Crystal & Symmetry & Method & Result \\
\hline
Cs2CdBiH & P21/m & r2SCAN+rVV10 & field gradient Vzz (Cd) 26.9 ×10²¹ V/m²; field gradient's asymmetry (Cd) 0.10; field gradient Vzz (Bi) 34.5 ×10²¹ V/m²; field gradient's asymmetry (Bi) 0.93; quadrupole coupling size (Bi) 352 MHz; highest NQR line (Bi) 54.4 MHz \\
orthorhombic MoTiZr & Imma & DFT-r2SCAN & field gradient Vzz (Zr) 4.13 ×10²¹ V/m²; field gradient's asymmetry (Zr) 0.97; quadrupole coupling size (Zr) 17.6 MHz; highest NQR line (Zr) 4.67 MHz; field gradient Vzz (Ti) 2.40 ×10²¹ V/m²; field gradient's asymmetry (Ti) 0.85 \\
orthorhombic NiTmC$_{2}$ & Amm2 & DFT-r2SCAN & field gradient Vzz (Ni) -0.74 ×10²¹ V/m²; field gradient's asymmetry (Ni) 0.06; quadrupole coupling size (Ni) 2.89 MHz; highest NQR line (Ni) 1.44 MHz; field gradient Vzz (C) -2.61 ×10²¹ V/m²; field gradient's asymmetry (C) 0.24 \\
hexagonal Pt$_{3}$Ti$_{2}$Hf$_{3}$ & P6$_{3}$/mcm & DFT-r2SCAN & field gradient Vzz (Ti) 2.73 ×10²¹ V/m²; field gradient's asymmetry (Ti) 0.00 \\
hexagonal VTiCP & P$\bar{6}$m2 & DFT-r2SCAN & field gradient Vzz (Ti) 0.21 ×10²¹ V/m²; field gradient's asymmetry (Ti) 0.00; quadrupole coupling size (Ti) 1.25 MHz; highest NQR line (Ti) 0.267 MHz; field gradient Vzz (V) -1.40 ×10²¹ V/m²; field gradient's asymmetry (V) 0.00 \\
tetragonal Sn$_{5}$La$_{8}$Te & I$\bar{4}$ & DFT-r2SCAN & field gradient Vzz (Te) 7.65 ×10²¹ V/m²; field gradient's asymmetry (Te) 0.00 \\
orthorhombic RhYbO$_{3}$ & Cmcm & DFT-r2SCAN & field gradient Vzz (Rh) -8.79 ×10²¹ V/m²; field gradient's asymmetry (Rh) 0.25 \\
PuHgInSb & Pmmm & r2SCAN+rVV10 & field gradient Vzz (In) 12.2 ×10²¹ V/m²; field gradient's asymmetry (In) 0.44; quadrupole coupling size (In) 228 MHz; highest NQR line (In) 37.4 MHz; field gradient Vzz (Sb) 34.5 ×10²¹ V/m²; field gradient's asymmetry (Sb) 0.24 \\
MgTi6S12 & C2/m & DFT-r2SCAN & field gradient Vzz (Mg) -0.64 ×10²¹ V/m²; field gradient's asymmetry (Mg) 0.00; quadrupole coupling size (Mg) 3.08 MHz; highest NQR line (Mg) 0.923 MHz \\
triclinic ZrSr$_{4}$N$_{4}$ & P$\bar{1}$ & DFT-r2SCAN & field gradient Vzz (Zr) -7.08 ×10²¹ V/m²; field gradient's asymmetry (Zr) 0.45; quadrupole coupling size (Zr) 30.1 MHz; highest NQR line (Zr) 8.72 MHz \\
NaEuTi2O6 & Pmn21 & DFT-r2SCAN & field gradient Vzz (Na) 0.68 ×10²¹ V/m²; field gradient's asymmetry (Na) 0.90; quadrupole coupling size (Na) 1.71 MHz; highest NQR line (Na) 0.966 MHz; field gradient Vzz (Ti) 1.15 ×10²¹ V/m²; field gradient's asymmetry (Ti) 0.49 \\
rhombohedral Rb$_{4}$LiCe$_{3}$Se$_{8}$ & R-3m, rhombohedral & r2SCAN+rVV10 & field gradient Vzz (Li) 0.02 ×10²¹ V/m² \\
tetragonal AlMnO$_{4}$ & I4$_{1}$md & r2SCAN+U & field gradient Vzz (Mn) -2.45 ×10²¹ V/m²; field gradient's asymmetry (Mn) 0.49; quadrupole coupling size (Mn) 19.5 MHz; highest NQR line (Mn) 5.62 MHz; field gradient Vzz (Al) 0.58 ×10²¹ V/m²; field gradient's asymmetry (Al) 0.46 \\
monoclinic SrSbAs & P2$_{1}$/m & r2SCAN+rVV10 & field gradient Vzz (Sr) 7.55 ×10²¹ V/m²; field gradient's asymmetry (Sr) 0.04; quadrupole coupling size (Sr) 55.7 MHz; highest NQR line (Sr) 9.28 MHz; field gradient Vzz (Sb) -10.5 ×10²¹ V/m² \\
BaSbO(BO3) & Pnma & DFT-r2SCAN & field gradient Vzz (Ba) 4.74 ×10²¹ V/m²; field gradient's asymmetry (Ba) 0.08; quadrupole coupling size (Ba) 27.0 MHz; highest NQR line (Ba) 13.5 MHz; field gradient Vzz (Sb) -48.9 ×10²¹ V/m²; field gradient's asymmetry (Sb) 0.35 \\
orthorhombic Rh$_{3}$Sr$_{3}$P$_{2}$ & Pnma & DFT-r2SCAN & field gradient Vzz (P) -1.43 ×10²¹ V/m²; field gradient's asymmetry (P) 0.70 \\
ScNi4P2 & P42/mnm & DFT-r2SCAN & field gradient Vzz (Sc) -1.68 ×10²¹ V/m²; field gradient's asymmetry (Sc) 0.60; quadrupole coupling size (Sc) 8.94 MHz; highest NQR line (Sc) 1.85 MHz; field gradient Vzz (Ni) -1.69 ×10²¹ V/m²; field gradient's asymmetry (Ni) 0.03 \\
rhombohedral V$_{11}$Ti$_{2}$ & R$\bar{3}$m & DFT-r2SCAN & field gradient Vzz (Ti) -2.71 ×10²¹ V/m²; field gradient's asymmetry (Ti) 0.00; quadrupole coupling size (Ti) 16.2 MHz; highest NQR line (Ti) 3.47 MHz \\
LaNiPdSi2 & I-4m2 & DFT-r2SCAN & field gradient Vzz (Si) 2.37 ×10²¹ V/m²; field gradient's asymmetry (Si) 0.14 \\
tetragonal RhTa$_{2}$Hf$_{2}$ & I4/mmm & DFT-r2SCAN & field gradient Vzz (Hf) -2.09 ×10²¹ V/m²; field gradient's asymmetry (Hf) 0.00; quadrupole coupling size (Hf) 170 MHz; highest NQR line (Hf) 36.5 MHz; field gradient Vzz (Ta) 20.4 ×10²¹ V/m²; field gradient's asymmetry (Ta) 0.00 \\
tetragonal ordered MgZr$_{0.5}$Ti$_{0.5}$ & P4mm & DFT-r2SCAN & field gradient Vzz (Zr) -3.71 ×10²¹ V/m²; field gradient's asymmetry (Zr) 0.00; quadrupole coupling size (Zr) 15.8 MHz; highest NQR line (Zr) 4.74 MHz; field gradient Vzz (Ti) -0.48 ×10²¹ V/m²; field gradient's asymmetry (Ti) 0.00 \\
BaCu2Zn2As3 & Cmcm & DFT-r2SCAN & field gradient Vzz (Ba) 0.87 ×10²¹ V/m²; field gradient's asymmetry (Ba) 0.43; quadrupole coupling size (Ba) 4.94 MHz; highest NQR line (Ba) 2.54 MHz; field gradient Vzz (Cu) 1.44 ×10²¹ V/m²; field gradient's asymmetry (Cu) 0.81 \\
tetragonal AlCuZr$_{4}$ & I422 & DFT-r2SCAN & field gradient Vzz (Zr) 7.97 ×10²¹ V/m²; field gradient's asymmetry (Zr) 0.92; quadrupole coupling size (Zr) 33.9 MHz; highest NQR line (Zr) 9.09 MHz; field gradient Vzz (Cu) 3.00 ×10²¹ V/m²; field gradient's asymmetry (Cu) 0.00 \\
orthorhombic ScMgYS$_{4}$ & Imma & DFT-r2SCAN & field gradient Vzz (Sc) -0.73 ×10²¹ V/m²; field gradient's asymmetry (Sc) 0.47; quadrupole coupling size (Sc) 3.87 MHz; highest NQR line (Sc) 0.811 MHz \\